{"compound": "hexagonal YAlO3", "space_group": "P63/mmc", "method": "HSE06+D3", "volume of the unit cell [Å³]": 114.5, "number of formula units Z": 2}
{"compound": "Co2InS2", "space_group": "No. 139", "method": "SevenNet-0 (machine-learned potential)", "unit cell volume (Z = 2) [Å³]": 178.6, "volume per atom [Å³]": 17.86}
{"compound": "S3Se2SnTeZn5", "space_group": "No. 8", "method": "PBEsol", "unit-cell volume (Z = 2) [Å³]": 538.0, "volume per atom [Å³]": 22.42}
{"compound": "SrO2", "space_group": "I4/mmm", "method": "r2SCAN", "unit cell volume (Z = 2) [Å³]": 84.11}
{"compound": "Ba3O6Tl2", "space_group": "No. 139", "method": "r2SCAN", "unit cell volume (Z = 2) [Å³]": 405.8}
{"compound": "Cl2F3ISi", "space_group": "No. 64", "method": "r2SCAN+D3(BJ)", "cell volume [Å³]": 1262, "number of atoms in the cell": 56}
{"compound": "HgTe2Zn", "space_group": "No. 160", "method": "Stillinger-Weber (force field)", "unit cell volume (hexagonal axes, 12 atoms) [Å³]": 370.6, "volume per atom [Å³]": 30.88}
{"compound": "Br5Cs2IK4", "space_group": "No. 65", "method": "HSE06", "volume of the unit cell [Å³]": 1059, "number of atoms in the cell": 24, "volume per atom [Å³]": 44.11}
{"compound": "Pt2Se6Zr", "space_group": "No. 164", "method": "HSE06+D3(BJ)", "unit-cell volume [Å³]": 186.9, "number of atoms in the cell": 9}
{"compound": "CaClCsI3Rb", "space_group": "No. 44", "method": "PBEsol", "volume of the conventional unit cell [Å³]": 606.0, "number of formula units Z": 2}
{"compound": "Cl2Cs2F2Mn", "space_group": "No. 139", "method": "r2SCAN+U+rVV10", "unit cell volume [Å³]": 345.2, "number of atoms in the cell": 14}
{"compound": "MoReS4", "space_group": "No. 164", "method": "PBE+D3(BJ)", "volume of the conventional unit cell [Å³]": 203.6, "number of formula units Z": 2}
{"compound": "Al3Ni5", "space_group": "No. 65", "method": "HSE12s", "unit-cell volume (Z = 2) [Å³]": 179.6, "volume per atom [Å³]": 11.22}
{"compound": "Cu2GeTe4Zn", "space_group": "No. 82", "method": "r2SCAN", "unit cell volume [Å³]": 434.9, "number of formula units Z": 2}
{"compound": "C24H40O6", "space_group": "No. 2", "method": "r2SCAN+rVV10", "unit cell volume [Å³]": 576.1, "number of formula units Z": 1, "volume per atom [Å³]": 8.230}
{"compound": "CuGa2Al3O8", "space_group": "Cm", "method": "PBE", "conventional cell volume [Å³]": 312.7, "number of atoms in the cell": 28}